MgIr2Sn2 (P-3m1); AM05; unit cell volume (5 atoms) 92.87 Å³
V4Ru3Cu9 (P-6m2); PBE; volume of the conventional unit cell 209.4 Å³; number of formula units Z 1
Cd3ZnS3Te (R3m); PET-MAD-S 1.6 (machine-learned potential); conventional cell volume (hexagonal axes) 623.9 Å³; number of formula units Z 3
LaRh3B2 (P6/mmm); PBEsol; unit cell volume (Z = 1) 80.10 Å³
Fe4SbAs (P4mm); MACE-MPA-0 (machine-learned potential); volume of the unit cell 87.36 Å³; number of formula units Z 1; volume per atom 14.56 Å³
Cs4BeP2 (R-3m); PBEsol; unit cell volume (hexagonal axes) 810.2 Å³; number of atoms in the cell 21
Cd2GeSiN4 (Pc); PBE; volume of the unit cell 205.7 Å³; number of atoms in the cell 16
V6RhPd (Pm-3); r2SCAN; cell volume V (8 atoms) 108.2 Å³